formula, space group, method, remark, result
intermetallic Ti2CuZn8, C2/m, DFT (r2SCAN), -, cell volume (Z = 2) 314.2 Å³
intermetallic Co3AuGa2, Pmma, DFT (r2SCAN), -, cell volume 158.0 Å³; number of atoms in the cell 12
LaCl2F, C2/c, DFT (r2SCAN), -, cell volume (16 atoms) 385.3 Å³
potassium lithium plutonium oxide (KLiPu2O4), Cmcm, DFT (r2SCAN), -, cell volume (32 atoms) 497.6 Å³
intermetallic AgCu7, P4/mmm, hybrid DFT (HSE06), -, cell volume (8 atoms) 102.0 Å³
Mn6Ti8O25, Pm-3m, r2SCAN+rVV10, -, cell volume (Z = 1) 494.1 Å³; volume per atom 12.67 Å³
Ge5Te6, R-3m, HSE06+D3, -, "cell volume (hexagonal axes, 33 atoms) 836.9 Å³"
potassium lead oxide (K2PbO3), Cmcm, AM05, -, cell volume (Z = 4) 459.6 Å³; volume per atom 19.15 Å³
Mg5HgSTe3Se2, Cm, MACE-MPA-0 (machine-learned potential), -, cell volume 731.0 Å³; number of atoms in the cell 24
cadmium nickel oxide (CdNiO2), Pmmm, DFT (PBEsol), -, cell volume 44.30 Å³; number of formula units Z 1
intermetallic Ti2Cu12AlNi, Fmm2, DFT (r2SCAN), -, cell volume (Z = 4) 777.0 Å³; volume per atom 12.14 Å³
intermetallic RuAl3, P4/nmm, DFT (r2SCAN), -, cell volume 114.0 Å³; number of formula units Z 2; volume per atom 14.25 Å³
V6P2N, P-62m, DFT (r2SCAN), -, cell volume 101.9 Å³; number of formula units Z 1
Cd5Sn3, P4/mmm, DFT (r2SCAN), -, cell volume (Z = 1) 192.8 Å³; volume per atom 24.10 Å³
cubic SrSnO3, Pm-3m, DFT (PBEsol), -, cell volume (Z = 1) 67.12 Å³
intermetallic TaPt4, I4/m, DFT (r2SCAN), -, cell volume (10 atoms) 155.7 Å³; volume per atom 15.57 Å³
magnesium beryllium zinc sulfide (MgBeZn4S6), Cm, DFT (r2SCAN), -, cell volume 458.4 Å³; number of atoms in the cell 24; volume per atom 19.10 Å³
titanium cobalt arsenide (TiCo2As2), P-3m1, MACE-MPA-0 (machine-learned potential), -, cell volume 75.08 Å³; number of formula units Z 1
CdZnSe2, P-4m2, rev-vdW-DF2, -, cell volume 106.0 Å³; number of atoms in the cell 4; volume per atom 26.50 Å³
BaZn2Si2, I4/mmm, DFT (PBEsol), -, cell volume (Z = 2) 197.1 Å³; volume per atom 19.71 Å³
CuCNTe, P63mc, DFT (r2SCAN), -, cell volume 186.1 Å³; number of formula units Z 2; volume per atom 23.26 Å³
intermetallic V2MoCr, F-43m, MACE-MPA-0 (machine-learned potential), -, cell volume (16 atoms) 215.7 Å³; volume per atom 13.48 Å³
Cd2V2O7, C2/m, MACE-MPA-0 (machine-learned potential), -, cell volume 329.1 Å³; number of formula units Z 2
Zn2AlNO2, Cmc21, DFT (r2SCAN), -, cell volume 271.5 Å³; number of formula units Z 4
Mo3Pt, P2/m, HSEsol, -, cell volume (4 atoms) 60.06 Å³
LaTaSbO6, P312, DFT (PBEsol), -, cell volume 129.6 Å³; number of formula units Z 1
Al2HfO4Cl2, I4/mmm, DFT (r2SCAN), -, cell volume 279.9 Å³; number of atoms in the cell 18
TlAtBr2, R-3m, r2SCAN+rVV10, -, cell volume (hexagonal axes) 541.0 Å³; number of atoms in the cell 12
titanium gold carbide (Ti4Au4C3), R-3m, DFT (r2SCAN), -, "cell volume (hexagonal axes, 66 atoms) 900.2 Å³"
strontium magnesium tantalum oxide (Sr3MgTa2O9), P-3m1, hybrid DFT (HSE06), -, cell volume 192.4 Å³; number of atoms in the cell 15
Li2GeO3, Cc, DFT (r2SCAN), -, cell volume (Z = 4) 251.0 Å³; volume per atom 10.46 Å³
Ta3Ti2CN4, P3m1, DFT (LDA), doubtful, cell volume 102.2 Å³; number of atoms in the cell 10